Calculated properties

| Compound | Symmetry | System | Theory | Remark | Result |
|---|---|---|---|---|---|
| Se8S | C2 | - | r2SCAN+rVV10 | - | calculated E_gap 1.19 eV |
| CsRbNbI₆ | C2 | - | r2SCAN+rVV10 | - | volume per atom 47.7 Å^3/atom |
| Sb2Se2Te | R-3m | -1% uniaxial strain along [11-20] | HSE06+D3(BJ) | - | calculated direct band gap 0.532 eV; energy relative to the unstrained structure 0.622 meV atom⁻¹; σ_uniaxial (tensile > 0) -0.714 GPa |
| ErYMgS₄ | Imma | - | r2SCAN | - | effective mass of holes in the a direction 1.1 m_e; hole eff. mass (c direction) 1.3 m_e; effective mass of holes in the b direction 1.4 m_e |
| KNa₂AgO₂ | Pnnm | - | r2SCAN | - | calculated minimum direct energy gap 2.26 eV |
| elpasolite Rb₂NaAlF₆ | - | - | r2SCAN | without LO-TO splitting | highest phonon wavenumber at q = 0 (without LO–TO splitting) 560 cm^-1 |
| CsGaTe₂ | C2/c | - | DD-r2SCANH with spin-orbit coupling | - | lowest direct band-to-band transition energy minus band gap in DD-r2SCANH 0.34 eV |
| orthorhombic YF3 | Pnma | interstitial Li | HSE06 | further charges may be stable | luminescence band width at 300 K for capture of a hole by the defect with charge 0 0.75 eV |